Calculated properties

Crystal, Space group, System, Theory, Remark, Result
La2ZrTiIr2, Ibam, -, r²SCAN, -, L* (CIELAB colour) 74; CIELAB a* 4; colour coordinate b* 0.00; chroma C* 4
Cmcm HfSi2(010) on P4/mmm TiAlN2(001) [rock salt (100)], -, -, r²SCAN+rVV10, -, work of separation W_sep 2.94 J m-2; minimum atom–atom distance between film and substrate 2.62 angstrom; contact potential difference (CPD) 3.77 eV
ThAl₄C₄, I4/m, -, r²SCAN+SOC, "The undoped crystal's own electrons and holes change the coefficient by 10 μV/K or more up to 10¹⁹ per cm³ at 300 K, up to 10²⁰ at 600 K and up to 10²⁰ at 900 K, and the second set's often at heavier doping and lower temperature too. Those values, of which some even have their sign reversed, hang on the gap, and on giving electrons and holes the same relaxation time. r2SCAN usually makes a gap too narrow. HSE06 gives these bands a gap of 0.35 eV", thermoelectric power of the undoped crystal at 300 K -152 μV/K; thermoelectric power of the undoped crystal at 600 K -90 μV/K; thermoelectric power of the undoped crystal at 900 K -57 μV/K
Ca2MoF8, C2/m, -, r²SCAN+U, -, magnetic transition temperature from mean-field theory (MFT) 8.9 K; Weiss constant θ 8.9 K
YPt₇Sb₂, I4/mmm, -, r²SCAN, -, imaginary dielectric function ε_2 (interband only) at 3 eV 15; imaginary dielectric function ε_2 (interband only) at 5 eV 7.5
CsMnPuS₃, Cmcm, -, r²SCAN+rVV10, -, VBM-referenced center of mass of the occupied Pu 5f partial DOS -0.76 eV; S 3p orbital occupancy per atom 4.8; VBM-referenced center of mass of the occupied S 3p partial DOS -3.04 eV
Sr₂InTaO₆, I4/m, lithium atom occupying a strontium lattice site, r²SCAN with HSE06 band edges, "The perfect crystal gains by a distortion that a defect or a carrier set off in another calculation, so it is probably unstable at 0 K, and these numbers are for the undistorted form", number of unpaired electrons in the +2 charge state 1; number of unpaired electrons in the +1 charge state 0.00; number of unpaired electrons in the 0 charge state 1; number of unpaired electrons in the -1 charge state 0.00
Ag₂Ga₃Al, C2/m, -, r²SCAN, -, Ag 4d partial density of states at the Fermi level per eV per Ag atom 0.045; Ga 4s partial density of states at the Fermi level per eV per Ga atom 0.084; Ga 4p partial density of states at the Fermi level per eV per Ga atom 0.22; Al 3p partial density of states at the Fermi level per eV per Al atom 0.22
Y₄RuCu₂Zn, R-3m, "cobalt atom occupying a copper lattice site, 1 in 8", r²SCAN, -, substitution energy 0.6 eV
"amorphous Ga–Ge–Sb–Te (9 at.% Ga, 5 at.% Ge, 27 at.% Sb and 59 at.% Te)", -, -, r²SCAN+rVV10, a learned potential made the glass, gravimetric density 5.692 g cm⁻³; Young's modulus 23.991 GPa; average coordination number 2.813; bond length averaged over all bonds 2.813 angstrom; formation energy E_f -0.062 eV per atom
C15H11ClN4, P-1, -, r²SCAN+rVV10 shifted to the HSE06 gap, -, index of refraction at 15° to the b-axis for a wavelength of 589 nm 1.60; refractive index for 589 nm light polarised at an angle of 28° to the a-axis 2.03; RI at 589 nm (30° from the c axis) 2.89
HgRh₂Se₄, Fd-3m, "antisite selenium on the mercury sublattice, in the growth that favours it most", r²SCAN with HSE06 band edges, further charges may be stable, defect formation energy at the valence band maximum (q = +2) 1.16 eV; defect formation energy at the valence band maximum (q = 0) 1.38 eV